Simulation summary

Mo3Ni (space group Pm-3n, No. 223) by r²SCAN -> modulus of rigidity (G) 114 GPa, Young modulus 299 GPa
LaMgFe2Al7 (space group Pbam) by r²SCAN -> V_zz(La) -9.00 ×10²¹ V/m², La-site field-gradient asymmetry parameter 0.36, modulus of the lanthanum nuclear quadrupole coupling e²Qq/h 44.8 MHz, maximum lanthanum nuclear quadrupole resonance (NQR) frequency 9.48 MHz, V_zz(Mg) -2.88 ×10²¹ V/m², Mg-site field-gradient asymmetry parameter 0.27
MgHTe (space group C2/m) by r²SCAN+rVV10 -> E_above_hull 61 meV per atom, cohesive energy per atom 2.85 eV per atom, density ρ 3.30 g/cc, formation enthalpy with spin-orbit coupling -0.621 eV per atom
Ca3Ni4B4N3 (space group I4/mmm) by r²SCAN -> K_0 152 GPa